Computed values

## SnCdCu2Se2S2 (space group No. 42)
r2SCAN+SOC results
remark: The undoped crystal's own electrons and holes change the coefficient by 10 μV/K or more up to 10¹⁸ per cm³ at 300 K, up to 10¹⁹ at 600 K and up to 10²⁰ at 900 K, and the second set's often at heavier doping and lower temperature too. Those values, of which some even have their sign reversed, hang on the gap, and on giving electrons and holes the same relaxation time. r2SCAN usually makes a gap too narrow. HSE06 gives these bands a gap of 0.82 eV
Seebeck coefficient at zero doping and 300 K with 1/τ(E) ∝ DOS(E): -272 uV/K
Seebeck coefficient at zero doping and 600 K with 1/τ(E) ∝ DOS(E): -128 uV/K
Seebeck coefficient at zero doping and 900 K with 1/τ(E) ∝ DOS(E): -88 uV/K